## PdNiAu2Sn6 in P21/c, No. 14
PBEsol results
unit cell volume: 425.7 Å³
number of formula units Z: 2
volume per atom: 21.29 Å³

## CsRbLi4BiSb in Pmm2, No. 25
PBEsol+D3(BJ) results
cell volume (8 atoms): 228.0 Å³